Simulation summary

ordered Sn0.6Si0.4 (#160), ε_[11-20] = +1.6%, uniaxial
functional: GFN1-xTB (tight binding)
energy relative to the unstrained structure: 1.357 meV per atom
σ (uniaxial, tension positive): 0.941 GPa

Ag2CdSiSe3Te (#8), -1.5% biaxial strain parallel to (100)
functional: DFT-r2SCAN
energy relative to the unstrained structure: 2.444 meV per atom
mean in-plane stress σ∥ (positive = tensile): -0.951 GPa

zinc telluride ZnTe (#181), ε = -2.4% along [1-100], all other strain components zero
functional: DFT-PBEsol
energy relative to the unstrained structure: 5.210 meV per atom
σ (uniaxial, tension positive): -2.303 GPa

BaAg2TiF8 (P2/m), +1.5% biaxial strain in the (100) plane
functional: DFT-r2SCAN
energy relative to the unstrained structure: 1.756 meV per atom
mean in-plane stress σ∥ (positive = tensile): 1.109 GPa